According to r2SCAN+D3(BJ), a slab model of the (001) surface of Na2CuInP2 (about 7 Å thick) has an EA of 1.79 eV.

According to HSE06@PBE, a sheet of Hf2ZrSe6 [P-31m] (2 layers) has a surface EA of 4.74 eV.

According to PBE0@PBE, a slab model of the (110) surface of InN (about 11 Å thick, with Al for the outermost In) has an EA of 4.66 eV.

According to DFT (PBEsol), a (11-20)-oriented surface of trigonal ordered GaP0.5As0.5 [P3m1] (7.8 Å film) has a surface EA of 3.88 eV.